Compound	Theory	Shortest distance across the interface [Å]	Interface dipole [eV]
PdCoO2(0001) (R-3m)/Nb2O5(100) (C2/c)	r2SCAN+rVV10	2.02	-0.28